{"formula": "cubic Fr2LiBiBr6", "sg": "Fm-3m", "xc": "r²SCAN+rVV10", "conduction-band effective mass [m_e]": 0.53}
{"formula": "Lu5MgAl5SiO18", "sg": "P21", "xc": "r²SCAN", "net spin moment [μ_B/atom]": 0.00}
{"formula": "orthorhombic Mg3ZnSe2Te2", "sg": "Amm2", "xc": "PET-OMAD-S (machine-learned potential)", "lowest optical phonon frequency at Γ (imaginary shown as negative) [cm-1]": 36.87}
{"formula": "orthorhombic Al3BP3As", "sg": "Pmm2", "case": "(001) biaxial strain, ε = +0.5%", "xc": "DFT-LDA", "calculated electronic band gap [eV]": 0.68}
{"formula": "Na6MnS4", "sg": "P63mc", "xc": "r²SCAN and HSE06", "highest longitudinal piezoelectric constant e [C m⁻²]": 0.35, "maximum longitudinal piezoelectric strain constant [pC/N]": 9.7, "maximum shear piezoelectric charge constant [pC/N]": 12.6, "abs(d_h) [pC/N]": 1.8, "effective g_33 along the optimum direction [mV m/N]": 130, "maximum thickness-mode electromechanical coupling coefficient k_t² [%]": 3.3}
{"formula": "hexagonal La2O3", "sg": "P-3m1", "case": "La 3d core level, reference: fcc lanthanum, in space group 225", "xc": "r²SCAN", "initial-state term of the binding energy shift ΔE_B [eV]": -3.74}
{"formula": "YSc0.5In0.5O3/SrTiO3 on SrTiO3(001)", "xc": "a dielectric-dependent hybrid with spin–orbit coupling", "valence band offset E_v(YSc0.5In0.5O3) − E_v(SrTiO3) [eV]": -0.391, "calculated band gap E_g of YSc0.5In0.5O3 [eV]": 6.551, "calculated band gap E_g of SrTiO3 [eV]": 3.447}
{"formula": "monoclinic K3Pr(PO4)2", "sg": "P2_1/m", "xc": "r²SCAN", "bulk modulus B_0 [GPa]": 57}
{"formula": "hexagonal La3(SeO3)4F", "sg": "P6_3mc", "xc": "HSE", "calculated E_g^dir [eV]": 5.79, "calculated energy gap including spin-orbit interaction [eV]": 5.66}
{"formula": "tetragonal Y3CoZn2", "sg": "P4/mmm", "xc": "PET-OMat-S (machine-learned potential)", "lowest optical phonon frequency at Γ (imaginary shown as negative) [cm-1]": 63.27}
{"formula": "Li3AgPu2Se6", "sg": "C2/m", "xc": "r²SCAN", "principal EFG component V_zz at the Ag site [×10²¹ V/m²]": 1.11, "Ag-site field-gradient asymmetry parameter": 0.40}
{"formula": "tetragonal Mn2RuIr9", "sg": "P4/mmm", "xc": "r²SCAN", "Ir–Ir nearest-neighbor distance [Å]": 2.69, "closest Mn–Ir contact distance [Å]": 2.69, "closest Ru–Ir contact distance [Å]": 2.69}